Task: estimate the r²SCAN+rVV10 result for Ta12Zr9.3Y6.7Sc5.3O66.7 glass (remark: a learned potential made the glass).
Answer: vibrational contribution to the entropy at 300 K 2.36 k_B per atom and ZPE 68.6 meV per atom

Task: estimate the r²SCAN+rVV10 result for amorphous B60N30C10 at 2.279 g/cm³ (remark: a learned potential made the glass).
Answer: vibrational contribution to the entropy at 300 K 0.871 k_B per atom and ZPE 138 meV per atom

Task: estimate the r²SCAN+rVV10 result for germanium-arsenic-selenium-sulfur glass (20 at.% Ge, 19 at.% As, 37 at.% Se and 24 at.% S) (remark: a learned potential made the glass).
Answer: vibrational contribution to the entropy at 300 K 4.44 k_B per atom and ZPE 32.8 meV per atom

Q: What does r²SCAN+rVV10 give for amorphous Ge11Se66Te23 (remark: a learned potential made the glass)?
A: The vibrational contribution to the entropy at 300 K is 5.39 k_B per atom and the ZPE is 23.6 meV per atom.